First-principles data

With MACE-MPA-0 (machine-learned potential), we obtain for Fe3CoPdMn (P3m1) a unit cell volume (6 atoms) of 75.64 Å³.

Calculations on ordered Si₀.₅Ge₀.₅ (Imm2, No. 44) with DFT (LDA) yield a unit cell volume of 253.2 Å³ and a number of atoms in the cell of 12.

With DFT-HSE06, we obtain for Li₄NI (R3̄m, No. 166) a unit cell volume (hexagonal axes) of 277.1 Å³ and a number of atoms in the cell of 18.

Calculations on ZrSnPt₂Se₈ (P1, No. 1) with r2SCAN+rVV10 yield a volume of the conventional unit cell of 575.4 Å³ and a number of formula units Z of 2.

With DFT-PBE, we obtain for B₂AsSb (R3m, No. 160) a unit cell volume (hexagonal axes) of 194.5 Å³ and a number of atoms in the cell of 12.

Calculations on Ag₂CuPSe₄ (I4̄, No. 82) with GAM yield a unit-cell volume of 412.0 Å³ and a number of atoms in the cell of 16.

Calculations on Be₂Gd₂O₅ (C2/c, No. 15) with PBE+U yield a volume of the conventional unit cell of 388.8 Å³ and a number of atoms in the cell of 36.

With HISS, we obtain for Pt2Cu2Mn (R-3m) (remark: not the ground state) a unit cell volume (hexagonal axes, Z = 3) of 212.6 Å³ and a volume per atom of 14.17 Å³.

With DFT-r2SCAN, we obtain for FeRh6Pt5 (Immm) a unit cell volume (Z = 2) of 343.2 Å³.

Calculations on CdZnTe₂ (P3m1, No. 156) with DFT-r2SCAN yield a unit-cell volume of 126.3 Å³ and a number of formula units Z of 1.

With PET-OMat-S (machine-learned potential), we obtain for YPd₂B₂C (I4/mmm, No. 139) a cell volume (Z = 2) of 153.3 Å³.

Calculations on cubic Ba2BiTaO6 (Fm-3m) with DFT-r2SCAN yield a unit cell volume of 638.1 Å³, a number of formula units Z of 4 and a volume per atom of 15.95 Å³.